Computed values

With r²SCAN, we obtain for hexagonal Pt<sub>2</sub>B [P6<sub>3</sub>/mmc] a net moment of 0.00 μB/formula unit.
Calculations on cubic MgP [Fm-3m] with GGA-PBEsol yield a magnetic moment per formula unit of 0.00 μB.
With r²SCAN, we obtain for tetragonal Y<sub>2</sub>Mn<sub>3</sub>CoGe<sub>4</sub> [P-4m2] (remark: another spin order may be lower) a total spin moment per formula unit of 12.21 μB.
With r²SCAN, we obtain for rhombohedral InGeO<sub>2</sub> [R-3m] a total magnetic moment of 0.00 μB per formula unit.
With MS1, we obtain for cubic Cs<sub>2</sub>LiFeC<sub>6</sub>N<sub>6</sub> [Fm-3m] a total spin moment per formula unit of 1.00 μB.
With r²SCAN, we obtain for rhombohedral Sc<sub>2</sub>Mg<sub>3</sub>Co<sub>3</sub> [R-3m] (remark: the magnetic order is undecided) a magnetic moment of 3.37 μB per formula unit.
With r²SCAN, we obtain for Li2YbTl [Fm-3m] (remark: the magnetic order is undecided) a net magnetic moment of 0.23 μB/formula unit.
Calculations on orthorhombic Ir<sub>5</sub>CoAl<sub>6</sub> [Cmmm] with GGA-PBE yield a net magnetic moment of 0.62 μB per formula unit.
Calculations on hexagonal DyAgSn [P6<sub>3</sub>mc] with SCAN+rVV10 (remark: other calculations of this phase find no net moment) yield a magnetic moment of 4.88 μB per formula unit.
With r²SCAN+rVV10, we obtain for CdGaCl5 [I-4] a magnetic moment of 0.00 μB per formula unit.
With r²SCAN, we obtain for rhombohedral TiNbMoN<sub>3</sub> [R3] a total moment μ<sub>tot</sub> of 0.00 μB per formula unit.
Calculations on PtMnO4 [Cmmm] with rVV10 yield a magnetic moment per formula unit of 3.03 μB.
Calculations on orthorhombic CoRhPtNi [Pmmm] with OFR2 (remark: another spin order may be lower) yield a magnetic moment of 3.99 μB/formula unit.
With GGA-PBEsol, we obtain for rhombohedral SmAlH<sub>6</sub> [R-3m] (remark: other calculations of this phase find no net moment) a total spin moment of 5.00 μB per formula unit.
Calculations on rhombohedral TlTaO<sub>3</sub> [R-3] with HSE yield a total magnetic moment of 0.00 μB/formula unit.
Calculations on orthorhombic Mn<sub>2</sub>Co<sub>3</sub>PtNi<sub>2</sub> [Cmmm] with r²SCAN+rVV10 (remark: another spin order may be lower) yield a total spin moment per formula unit of 14.74 μB.